rock-salt TiC | AM05 | volume of the conventional unit cell (Z = 4) 78.90 Å³
Ca2BiTaO6 (space group Cmc21) | r²SCAN | volume of the conventional unit cell (Z = 4) 617.6 Å³ | volume per atom 15.44 Å³
PbGe (space group F-43m) | GGA-PBE | volume of the conventional unit cell (8 atoms) 265.7 Å³
TiMo2 (space group P-3m1) | r²SCAN | volume of the conventional unit cell (Z = 1) 47.16 Å³ | volume per atom 15.72 Å³
CaY2O4 (space group Cmcm) | r²SCAN | volume of the conventional unit cell 394.7 Å³ | number of atoms in the cell 28
K2NiF6 (space group Fm-3m) | r²SCAN+rVV10 | volume of the conventional unit cell (36 atoms) 500.4 Å³
Ba8As4OH2 (space group I4/mmm) | GGA-PBEsol (remark: doubtful) | volume of the conventional unit cell (Z = 2) 891.5 Å³ | volume per atom 29.72 Å³
LaRhSn (space group Pnma) | r²SCAN | volume of the conventional unit cell (12 atoms) 279.0 Å³ | volume per atom 23.25 Å³
WAu4 (space group I4/m) | MACE-MPA-0 (machine-learned potential) | volume of the conventional unit cell (10 atoms) 171.7 Å³
Ruddlesden-Popper Ba2SnO4 (space group I4/mmm) | SevenNet-0 (machine-learned potential) | volume of the conventional unit cell 239.8 Å³ | number of formula units Z 2
MgCd3Ge8 (space group R-3m) | r²SCAN | volume of the conventional unit cell (hexagonal axes) 796.2 Å³ | number of formula units Z 3 | volume per atom 22.12 Å³
Al2BN3 (space group P3m1) | GGA-PBEsol | volume of the conventional unit cell (Z = 2) 107.9 Å³
Rb2Hg(SeO3)2 (space group R-3m) | r²SCAN | volume of the conventional unit cell (hexagonal axes) 580.1 Å³ | number of formula units Z 3
Ti2WPt3 (space group P3m1) | MACE-MPA-0 (machine-learned potential) | volume of the conventional unit cell 94.95 Å³ | number of atoms in the cell 6 | volume per atom 15.82 Å³
RbCsTe (space group P4/nmm) | GGA-PBEsol | volume of the conventional unit cell (Z = 2) 289.5 Å³
perovskite-type NdRh3B | CHGNet 0.3.0 (machine-learned potential) | volume of the conventional unit cell 77.55 Å³ | number of atoms in the cell 5
SnGe2Br6 (space group C2/m) | rVV10 | volume of the conventional unit cell (18 atoms) 569.4 Å³ | volume per atom 31.63 Å³
Sc12Co6Sn (space group Im-3) | r²SCAN | volume of the conventional unit cell 724.7 Å³ | number of atoms in the cell 38
Ta3NbSe8 (space group R3m) | r²SCAN+D3(BJ) | volume of the conventional unit cell (hexagonal axes) 797.1 Å³ | number of atoms in the cell 36 | volume per atom 22.14 Å³
Ti2Rh (space group I4/mmm) | PET-OMAD-S (machine-learned potential) | volume of the conventional unit cell (6 atoms) 88.97 Å³
Ni2In5Au3Ag2 (space group Imm2) | GGA-PBEsol | volume of the conventional unit cell (Z = 2) 426.3 Å³
Tl2InTiCl6 (space group R-3) | vdW-DF | volume of the conventional unit cell (hexagonal axes) 935.0 Å³ | number of atoms in the cell 30 | volume per atom 31.17 Å³
tetragonal MgH2 | GGA-PBEsol | volume of the conventional unit cell 60.12 Å³ | number of atoms in the cell 6
BaZrIn6 (space group P4/mmm) | GGA-PBEsol | volume of the conventional unit cell 202.4 Å³ | number of atoms in the cell 8